Simulation summary

the study of doping limits (r2SCAN+rVV10, against HSE06's band edges) gives Ga4TeS3 (P63/mmc) a p-type dopability limit above the valence band edge of -0.54 eV, an n-type doping limit below the CBM of -0.17 eV and a larger of the doping-limit offsets E_C − E_lim(n) and E_lim(p) − E_V of -0.17 eV. the study of doping limits (r2SCAN, against HSE06's band edges) predicts that Ge2N3Na (Cmc2_1) has a p-type dopability limit above the valence band edge of 0.92 eV, an n-type doping limit below the CBM of -0.29 eV and a larger of the doping-limit offsets E_C − E_lim(n) and E_lim(p) − E_V of 0.92 eV. the study of doping limits (r2SCAN, against HSE06's band edges) gives K2Mg3P4Si (Ibam) a p-type dopability limit above the valence band edge of 0.24 eV and an n-type doping limit below the CBM of 0.656 eV.